Calculated properties

orthorhombic NiTaTi in Fddd was studied in r²SCAN, where its density of states at the Fermi level equals 0.91 per eV per atom.
Within r²SCAN, hexagonal Hg₂Dy in P6/mmm is found to have a density of states at the Fermi level of 0.51 per eV per atom.